First-principles data

[r2SCAN+rVV10] amorphous TiZrTaOx (Ti:Zr:Ta = 38:34:28) (remark: a learned potential made the glass): Cahill-Pohl minimum thermal conductivity at 300 K = 0.97 W/(m K), Cahill-Pohl minimum thermal conductivity at high temperature = 1.1 W/(m K), longitudinal speed of sound = 5.17 km/s, transverse speed of sound = 2.69 km/s
[r2SCAN+rVV10] amorphous Hf50La39Si11 oxynitride with 26% N (remark: a learned potential made the glass): Cahill-Pohl minimum thermal conductivity at 300 K = 0.79 W/(m K), Cahill-Pohl minimum thermal conductivity at high temperature = 0.85 W/(m K), longitudinal speed of sound = 4.48 km/s, transverse speed of sound = 2.32 km/s
[r2SCAN+rVV10] amorphous As–Te–S (5 at.% As, 45 at.% Te and 50 at.% S) (remark: a learned potential made the glass; its conductivities tend to be high): Cahill-Pohl minimum thermal conductivity at 300 K = 0.26 W/(m K), Cahill-Pohl minimum thermal conductivity at high temperature = 0.27 W/(m K), longitudinal speed of sound = 2.28 km/s, transverse speed of sound = 1.20 km/s
[r2SCAN+rVV10] amorphous Si39Ge26Te35 (remark: a learned potential made the glass; its conductivities tend to be high): Cahill-Pohl minimum thermal conductivity at 300 K = 0.43 W/(m K), Cahill-Pohl minimum thermal conductivity at high temperature = 0.45 W/(m K), longitudinal speed of sound = 3.43 km/s, transverse speed of sound = 1.97 km/s
[r2SCAN+rVV10] amorphous Si-Mg-O-N (cation ratio Si:Mg = 91:9, N/(N+O) = 0.82) (remark: a learned potential made the glass): Cahill-Pohl minimum thermal conductivity at 300 K = 1.5 W/(m K), Cahill-Pohl minimum thermal conductivity at high temperature = 2.2 W/(m K), longitudinal speed of sound = 9.33 km/s, transverse speed of sound = 5.41 km/s
[r2SCAN+rVV10] amorphous Sn44Al30Si14In12 oxide (remark: a learned potential made the glass): Cahill-Pohl minimum thermal conductivity at 300 K = 1.1 W/(m K), Cahill-Pohl minimum thermal conductivity at high temperature = 1.2 W/(m K), longitudinal speed of sound = 5.74 km/s, transverse speed of sound = 3.00 km/s
[r2SCAN+rVV10] amorphous Zn-Ga-In-O (cation ratio Zn:Ga:In = 38:35:27) (remark: a learned potential made the glass): Cahill-Pohl minimum thermal conductivity at 300 K = 0.93 W/(m K), Cahill-Pohl minimum thermal conductivity at high temperature = 1.0 W/(m K), longitudinal speed of sound = 5.03 km/s, transverse speed of sound = 2.53 km/s
[r2SCAN+rVV10] amorphous As50Ga17Se33 (remark: a learned potential made the glass; its conductivities tend to be high): Cahill-Pohl minimum thermal conductivity at 300 K = 0.37 W/(m K), Cahill-Pohl minimum thermal conductivity at high temperature = 0.38 W/(m K), longitudinal speed of sound = 2.87 km/s, transverse speed of sound = 1.61 km/s
[r2SCAN+rVV10] amorphous B3C6H (1.807 g/cm3) (remark: a learned potential made the glass): Cahill-Pohl minimum thermal conductivity at 300 K = 1.7 W/(m K), Cahill-Pohl minimum thermal conductivity at high temperature = 2.7 W/(m K), longitudinal speed of sound = 10.1 km/s, transverse speed of sound = 5.77 km/s
[r2SCAN+rVV10] amorphous silicon phosphorus oxide (P/(Si+P) = 0.12) (remark: a learned potential made the glass): Cahill-Pohl minimum thermal conductivity at 300 K = 1.0 W/(m K), Cahill-Pohl minimum thermal conductivity at high temperature = 1.2 W/(m K), longitudinal speed of sound = 5.72 km/s, transverse speed of sound = 3.52 km/s
[r2SCAN+rVV10] amorphous Hf-Sr-Sc-O-N (cation ratio Hf:Sr:Sc = 64:22:14, N/(N+O) = 0.18) (remark: a learned potential made the glass): Cahill-Pohl minimum thermal conductivity at 300 K = 0.82 W/(m K), Cahill-Pohl minimum thermal conductivity at high temperature = 0.89 W/(m K), longitudinal speed of sound = 4.57 km/s, transverse speed of sound = 2.38 km/s
[r2SCAN+rVV10] amorphous In56Sn26Si18 oxide (remark: a learned potential made the glass): Cahill-Pohl minimum thermal conductivity at 300 K = 0.93 W/(m K), Cahill-Pohl minimum thermal conductivity at high temperature = 1.0 W/(m K), longitudinal speed of sound = 5.23 km/s, transverse speed of sound = 2.58 km/s